DFT results

Zn2Be2TeS3 in Pm by r2SCAN+SOC => excess enthalpy over a mechanical mixture of Pmn21 BeZnTe2 and Pmn21 BeZnS2 51.26 meV atom⁻¹